First-principles data

| formula | symmetry | theory | remark | result |
|---|---|---|---|---|
| orthorhombic TaN | Cmcm | HSE12 | - | volume of the conventional unit cell 84.81 Å³; number of formula units Z 4 |
| trigonal La2YLuO6 | P3m1 | PBEsol | - | volume of the conventional unit cell (Z = 1) 143.0 Å³ |
| tetragonal Ti2Pd2Al | I4/mmm | r²SCAN+rVV10 | - | unit cell volume 151.5 Å³; number of atoms in the cell 10; volume per atom 15.15 Å³ |
| La4SeBr5 | C2/m | r²SCAN | - | volume of the conventional unit cell (20 atoms) 669.6 Å³; volume per atom 33.48 Å³ |
| FeNi4 | I4/m | HISS | doubtful: it relaxed to a cell whose proportions differ from the given one's by over 8% | volume of the unit cell (10 atoms) 118.2 Å³ |
| trigonal W3SSe5 | P3m1 | rVV10 | - | volume of the unit cell 187.9 Å³; number of atoms in the cell 9; volume per atom 20.88 Å³ |
| low-cristobalite AlPO4 | C2221 | r²SCAN | - | unit-cell volume (Z = 4) 353.5 Å³ |
| trigonal W2Mo2SSe7 | P3m1 | rVV10 | - | cell volume 251.8 Å³; number of formula units Z 1 |
| orthorhombic InPb2VO6 | Amm2 | PET-MAD-S 1.6 (machine-learned potential) | - | cell volume 286.0 Å³; number of formula units Z 2; volume per atom 14.30 Å³ |
| PtSeTe | P3m1 | LDA | - | unit-cell volume (Z = 1) 64.05 Å³ |
| SnTaPt2Se8 | P2/m | rVV10 | - | unit cell volume (Z = 1) 290.3 Å³ |
| Na2H2I3Br | Fmm2 | PET-OMat-S (machine-learned potential) | - | volume of the unit cell 946.4 Å³; number of formula units Z 4 |
| monoclinic Zn2Be3Si5N10 | Pc | r²SCAN | - | unit cell volume 728.8 Å³; number of formula units Z 4 |
| orthorhombic K2Pd3Se4 | Fmmm | PBEsol | - | unit cell volume 898.0 Å³; number of atoms in the cell 36 |
| tetragonal CaAgGa3 | I4mm | PBEsol | - | unit cell volume (10 atoms) 196.6 Å³; volume per atom 19.66 Å³ |
| trigonal RhCuH2 | P3m1 | r²SCAN | - | conventional cell volume (4 atoms) 32.76 Å³; volume per atom 8.190 Å³ |
| tetragonal CeIrAl4Ga2 | P4/mmm | r²SCAN | - | unit cell volume (Z = 1) 146.1 Å³ |
| tetragonal AgGaSe2 | P-4m2 | vdW-DF3-opt2 | - | conventional cell volume (4 atoms) 99.99 Å³ |
| monoclinic Ti3CN2 | P21/m | PBE | - | unit cell volume (12 atoms) 117.2 Å³ |
| cubic Tl2TeCl6 | Fm-3m | MACE-MPA-0 (machine-learned potential) | - | cell volume 1122 Å³; number of atoms in the cell 36 |
| monoclinic Ca4HoO(BO3)3 | Cm | r²SCAN | - | cell volume V 442.8 Å³; number of formula units Z 2 |
| Sr4O2TeSe | Amm2 | SevenNet-l3i5 (machine-learned potential) | - | unit cell volume 440.2 Å³; number of atoms in the cell 16 |
| tetragonal Ac2HfN2Se2 | I4/mmm | mBEEF | - | conventional cell volume 296.9 Å³; number of formula units Z 2 |
| rhombohedral HgCuSTe | R3m | PBEsol | - | cell volume V (hexagonal axes, 24 atoms) 578.5 Å³ |
| orthorhombic La3Si4 | Immm | r²SCAN | - | volume of the conventional unit cell 335.7 Å³; number of atoms in the cell 14 |
| α-cristobalite SiO2 | - | PBEsol | - | volume of the conventional unit cell (Z = 4) 177.6 Å³ |
| zinc-blende ZnSe | F-43m | r²SCAN | - | cell volume V 181.8 Å³; number of atoms in the cell 8 |
| cubic WFeSi | F-43m | r²SCAN | - | volume of the unit cell (12 atoms) 167.4 Å³; volume per atom 13.95 Å³ |
| rhombohedral Hf4IrNi2Zn | R-3m | PBEsol | - | unit-cell volume (hexagonal axes) 394.4 Å³; number of atoms in the cell 24; volume per atom 16.43 Å³ |
| monoclinic W3Ge5As | C2 | PBEsol | - | cell volume (Z = 2) 272.0 Å³; volume per atom 15.11 Å³ |
| cubic TiTaRe4 | F-43m | PBEsol | - | cell volume 383.2 Å³; number of atoms in the cell 24 |
| hexagonal Zr2Al3C4 | P63/mmc | PET-OMAD-S (machine-learned potential) | - | unit cell volume (18 atoms) 213.3 Å³ |